We ran GGA-PBEsol on Lu<sub>2</sub>Hf<sub>2</sub>O<sub>5</sub>Se<sub>2</sub> in No. 139 and found that its lowest optical phonon at the zone centre (negative if imaginary) is 45.97 cm⁻¹, its mean electronic relative permittivity is 5.909, its long-wavelength refractive index (mean over directions) is 2.431 and its birefringence (extraordinary less ordinary index) is -0.131.
When Al1 As1 Bi3 Ga3 in Pm is calculated with r2SCAN meta-GGA, the lowest optical phonon at the zone centre (negative if imaginary) is 30.25 cm⁻¹.
When lithium titanium selenide (Li<sub>2</sub>TiSe<sub>3</sub>) in No. 44 is calculated with MACE-MPA-0 (machine-learned potential), the lowest optical phonon at the zone centre (negative if imaginary) is 59.47 cm⁻¹.
We ran GGA-PBEsol on cadmium zinc sulfide (CdZn<sub>3</sub>S<sub>4</sub>) in No. 160 (under an applied pressure of 6 GPa) and found that its lowest optical phonon at the zone centre (negative if imaginary) is 32.51 cm⁻¹, its mean electronic relative permittivity is 6.171, its long-wavelength refractive index (mean over directions) is 2.484 and its birefringence (extraordinary less ordinary index) is 0.055.
We ran r2SCAN meta-GGA on Zr<sub>3</sub>Mg intermetallic in No. 47 and found that its lowest optical phonon at the zone centre (negative if imaginary) is 102.2 cm⁻¹.
When Bi1 Na1 O6 Sc2 in R3 is calculated with MACE-MPA-0 (machine-learned potential), the lowest optical phonon at the zone centre (negative if imaginary) is 146.9 cm⁻¹.
When bismuth copper oxide (BiCuO<sub>4</sub>) in No. 65 ((001) biaxial strain, ε = -0.5%) is calculated with GGA-PBEsol, the lowest optical phonon at the zone centre (negative if imaginary) is 109.1 cm⁻¹.
We ran r2SCAN meta-GGA on Sc<sub>5</sub>BN<sub>6</sub> in No. 10 and found that its lowest optical phonon at the zone centre (negative if imaginary) is -643.6 cm⁻¹.